Simulation summary

crystal & functional & remark & Kubo-Greenwood resistivity at 300 K [μΩ cm] \\
\hline
amorphous Ta$_{0.46}$Ti$_{0.44}$Ni$_{0.1}$ alloy & r²SCAN & a learned potential made the glass; some cells are partly ordered & 155 \\